First-principles data

Q: What does DFT (PBEsol) give for orthorhombic V3Ir5 (space group Amm2)?
A: The volume of the unit cell (16 atoms) is 216.5 Å³ and the volume per atom is 13.53 Å³.

Q: What does r2SCAN+rVV10 give for rhombohedral CrZrCN (space group R3m) (remark: not the ground state)?
A: The volume of the unit cell (hexagonal axes, 12 atoms) is 130.4 Å³.